Simulation summary

Calculations on Ca2RhIrGe4 (Amm2) with r2SCAN yield a width of the hyperbolic region of 0.00 eV and a ⟨ε_2^inter⟩ (800–2500 nm) of 25.

Calculations on Ba2AgAu4Sn3 (P-4m2) with r2SCAN yield a width of the hyperbolic region of 0.00 eV and a ⟨ε_2^inter⟩ (800–2500 nm) of 27.

Calculations on Pt2YZn3 (No. 71) with r2SCAN yield a width of the hyperbolic region of 0.00 eV and a ⟨ε_2^inter⟩ (800–2500 nm) of 54.

Calculations on Ag2Au2Mg3 (No. 12) with r2SCAN yield a width of the hyperbolic region of 0.00 eV and a ⟨ε_2^inter⟩ (800–2500 nm) of 29.

Calculations on CuGa3Y2 (No. 69) with r2SCAN yield a width of the hyperbolic region of 0.00 eV and a ⟨ε_2^inter⟩ (800–2500 nm) of 23.

With r2SCAN, we obtain for F5O2Zn2 (No. 65) a width of the hyperbolic region of 0.61 eV and a ⟨ε_2^inter⟩ (800–2500 nm) of 2.8.

Calculations on InIr2Sr2 (No. 71) with r2SCAN yield a width of the hyperbolic region of 0.00 eV and a ⟨ε_2^inter⟩ (800–2500 nm) of 20.

Calculations on In3La3Pd2Rh (No. 189) with r2SCAN yield a width of the hyperbolic region of 0.00 eV and a ⟨ε_2^inter⟩ (800–2500 nm) of 33.